Computed values

W2Rh5Ir in Amm2
functional: r²SCAN
unit cell volume: 225.8 Å³
number of atoms in the cell: 16